[r2SCAN meta-GGA] hexagonal LuCl (lutetium monochloride) [P-6m2]: unit cell volume (Z = 1) = 42.48 Å³
[DFT (PBEsol)] A15 niobium stannide [Pm-3n]: volume of the unit cell = 145.2 Å³, number of formula units Z = 2
[r2SCAN+D4] hexagonal trisodium antimonide [P63/mmc]: volume of the conventional unit cell (Z = 2) = 231.4 Å³
[r2SCAN meta-GGA] Y2AgGe [P21/m]: volume of the conventional unit cell (Z = 2) = 192.0 Å³, volume per atom = 24.00 Å³
[r2SCAN+D3(BJ)] body-centered cubic argon: unit cell volume = 76.17 Å³, number of atoms in the cell = 2
[HSE06+D3] AgNCO [Cmcm] (remark: doubtful: it relaxed to a cell whose proportions differ from the given one's by over 8%): cell volume (Z = 4) = 254.5 Å³
[r2SCAN meta-GGA] Sc2ZrO [Cmmm]: unit cell volume (8 atoms) = 140.8 Å³
[DFT (PBEsol)] SrAuAs [I41md]: unit cell volume (Z = 4) = 292.9 Å³
[vdW-DF-C09] SnPbW2S8 [P1]: unit-cell volume (12 atoms) = 248.4 Å³
[PET-OMAD-S (machine-learned potential)] monoclinic ordered Sb2Se1.5Te1.5 [C2]: conventional cell volume (20 atoms) = 583.5 Å³
[HSE03] tetragonal LaMnFeGe2 [I-4m2]: unit cell volume (Z = 2) = 197.7 Å³
[PET-OMAD-S (machine-learned potential)] Cu2HgCl3I [P1]: cell volume V (Z = 1) = 179.3 Å³, volume per atom = 25.61 Å³
[r2SCAN+rVV10] monoclinic HfTe2Se [P21/m]: unit cell volume (Z = 2) = 224.6 Å³
[HSE06 hybrid DFT] monoclinic BeSiN2 (beryllium silicon nitride) [Cm]: cell volume V = 198.5 Å³, number of formula units Z = 6, volume per atom = 8.270 Å³
[DFT (PBE)] trigonal In3AlGa2P3As3 [P31m]: volume of the unit cell (Z = 1) = 300.0 Å³
[r2SCAN+rVV10] hexagonal KSr2YPtZn3 [P-6m2]: volume of the conventional unit cell (16 atoms) = 519.7 Å³, volume per atom = 32.48 Å³
[r2SCAN meta-GGA] Pt3Si [C2/m]: unit cell volume = 238.2 Å³, number of atoms in the cell = 16
[DFT (PBEsol)] monoclinic MgSe2O5 (magnesium diselenite) [C2/c]: cell volume V = 423.5 Å³, number of formula units Z = 4
[r2SCAN+rVV10] RbCdInSe3 [C2/c]: volume of the conventional unit cell (Z = 16) = 3018 Å³
[MACE-MPA-0 (machine-learned potential)] tetragonal ZrInAl2 [I-4m2]: volume of the unit cell (Z = 2) = 151.4 Å³, volume per atom = 18.92 Å³
[PET-OMat-S (machine-learned potential)] orthorhombic YHfAg4 [Cmmm]: cell volume = 242.0 Å³, number of formula units Z = 2, volume per atom = 20.17 Å³
[PET-MAD-S 1.6 (machine-learned potential)] orthorhombic BGaAlP3 [Imm2]: unit cell volume = 207.0 Å³, number of atoms in the cell = 12
[r2SCAN+rVV10] orthorhombic TiNbRu2Co2 [Imm2]: cell volume V (Z = 2) = 163.2 Å³
[r2SCAN meta-GGA] triclinic Ga20Nb4PO39N [P1]: conventional cell volume = 730.0 Å³, number of atoms in the cell = 65
[MACE-MPA-0+D3(BJ) (machine-learned potential)] trigonal Cd2PCl [P3m1]: unit-cell volume = 109.0 Å³, number of formula units Z = 1, volume per atom = 27.25 Å³
[vdW-DF3-opt1] tetragonal K2HgSnTe4 [I-42m]: unit cell volume (16 atoms) = 527.4 Å³
[r2SCAN+rVV10] monoclinic In6SnTe10 [C2]: unit-cell volume = 2447 Å³, number of atoms in the cell = 68
[r2SCAN+rVV10] monoclinic Ag12Cd5Sn5TcSiTe12Se12 [C2]: unit cell volume (96 atoms) = 2863 Å³
[r2SCAN meta-GGA] rhombohedral ordered Sr0.25Ba0.75S [R-3m]: volume of the conventional unit cell (hexagonal axes) = 761.0 Å³, number of atoms in the cell = 24
[r2SCAN meta-GGA] tetragonal Rb2SrTa2O7 [I4/mmm]: unit cell volume (Z = 2) = 361.0 Å³
[r2SCAN meta-GGA] cubic Sc3Cu2Ga [Fd-3m]: cell volume V = 1679 Å³, number of formula units Z = 16
[r2SCAN+rVV10] rhombohedral Ge4TeSe3 [R3m]: volume of the unit cell (hexagonal axes) = 586.6 Å³, number of formula units Z = 3